Task: estimate the r2SCAN shifted to the HSE06 gap result for AgAlMg2S4 (I-42m, no. 121).
Answer: ordinary-ray index of refraction at a wavelength of 589 nm 2.19 and c-axis refractive index at 589 nm 2.15

Task: estimate the r2SCAN+U+rVV10 shifted to the HSE06 gap result for MnTiCl6 (P-31m).
Answer: ordinary-ray index of refraction at a wavelength of 589 nm 2.07 and c-axis refractive index at 589 nm 2.24

Q: What does r2SCAN+rVV10 shifted to the HSE06 gap give for RbCdSb (P63/mmc)?
A: The ordinary-ray index of refraction at a wavelength of 589 nm is 3.51 and the c-axis refractive index at 589 nm is 2.64.

Experiment gives Na2SO4 (Fddd) a refractive index of 1.477 (at 589 nm, 293 K) and a refractive index of 1.484 (orthorhombic).
Task: estimate the r2SCAN shifted to the HSE06 gap result for thenardite (disodium sulfate).
Answer: index of refraction for a-polarized light (589 nm) 1.52, nb(589 nm) 1.53 and c-axis refractive index at 589 nm 1.52

Q: What does r2SCAN+U shifted to the HSE06 gap give for Ge2O6V (C2/c, no. 15)?
A: The refractive index at 589 nm at 18° to the c axis is 1.93, the nb(589 nm) is 1.96 and the n (λ = 589 nm, E at 38° to a) is 2.03.

In the lab, MnWO4 (huebnerite, P2/c) shows a refractive index of 2.22 (at 589 nm).
Task: estimate the r2SCAN+U shifted to the HSE06 gap result for MnWO4 (C2/c).
Answer: nb(589 nm) 2.12, refractive index at 589 nm normal to the ab plane 2.26 and index of refraction for a-polarized light (589 nm) 2.42

Task: estimate the r2SCAN+U shifted to the HSE06 gap result for FeO6OsPa (C2/c, no. 15).
Answer: c-axis refractive index at 589 nm 2.42, index of refraction for a-polarized light (589 nm) 2.75 and nb(589 nm) 2.78

Task: estimate the r2SCAN shifted to the HSE06 gap result for ClH3Na4 (R-3m, no. 166).
Answer: ordinary-ray index of refraction at a wavelength of 589 nm 1.69 and c-axis refractive index at 589 nm 1.67

Task: estimate the r2SCAN+U shifted to the HSE06 gap result for BiCoF6 (P-1, no. 2).
Answer: n (λ = 589 nm, E at 50° to a) 1.74, refractive index at 589 nm at 29° to the c axis 1.78 and n (λ = 589 nm, E at 54° to a) 1.82

Task: estimate the r2SCAN+rVV10 shifted to the HSE06 gap result for Fr2Se3Zn2 (C2/m, no. 12).
Answer: refractive index at 589 nm nearly normal to the ab plane 2.38, n (λ = 589 nm, E at 3° to a) 2.50 and nb(589 nm) 2.54

Q: What does r2SCAN+U shifted to the HSE06 gap give for La2MgMoO6 (P-1, no. 2)?
A: The n (λ = 589 nm, E at 30° to a) is 2.22, the refractive index at 589 nm at 22° to the c axis is 2.29 and the refractive index at 589 nm for light polarized at 26° to b is 2.33.

Q: What does r2SCAN+rVV10 shifted to the HSE06 gap give for AcBr6Na2Rb (R3, no. 146)?
A: The ordinary-ray index of refraction at a wavelength of 589 nm is 1.75 and the c-axis refractive index at 589 nm is 1.74.